Calculated properties

Task: estimate the r²SCAN result for Hf2Pt (Fd-3m).
Answer: bulk modulus 161 GPa

Task: estimate the r2SCAN with HSE06 band edges result for Tm incorporated on the Li sublattice in rhombohedral Li2TaNbO6 (R3, No. 146) (Wyckoff site 3a, x = 0, y = 0, z = 0) (remark: further charges may be stable).
Answer: zero phonon line (hole capture at charge +1) 4.29 eV, relaxation energy (hole capture at charge +1) 0.85 eV, mean phonon energy (hole capture at charge +1) 91 meV, lower bound on the Huang Rhys factor (hole capture at charge +1) 9.3, classical barrier to nonradiative capture (hole capture at charge +1) 3.49 eV and emission peak if radiative (hole capture at charge +1) 3.44 eV

Task: estimate the r2SCAN+rVV10 result for cubic CsSnI3 (Pm-3m).
Answer: elastic constant (C11) 46.8 GPa, elastic constant (C12) 5.2 GPa and elastic constant (C44) 5.6 GPa

Task: estimate the r2SCAN+D3(BJ)-ATM result for F incorporated on the O sublattice in rhombohedral LaCuO3 (1 of 24 replaced) (remark: doubtful).
Answer: substitution energy -1.76 eV

Task: estimate the r2SCAN+rVV10 result for Rb8Ru3O8 (C2/m).
Answer: net moment 0.11 μB per atom

Q: What does r2SCAN+rVV10 with HSE06 band edges give for Te on the S site in orthorhombic Ag2SnTeS2 (Imm2, No. 44) (growth conditions most conducive to defect formation)?
A: The formation energy with Fermi level at valence band top (charge +1) is 0.30 eV and the formation energy with Fermi level at valence band top (charge 0) is 0.04 eV.

Q: What does r²SCAN give for tetragonal Ba4SnBi (I4_1/amd, No. 141)?
A: The net spin moment (with spin-orbit coupling) is 0.98 μB per formula unit.

Task: estimate the r²SCAN result for tetragonal CaPd2F11 (I4/mcm, No. 140) (remark: has imaginary modes; may be too low, without LO-TO splitting).
Answer: highest phonon frequency 701 cm-1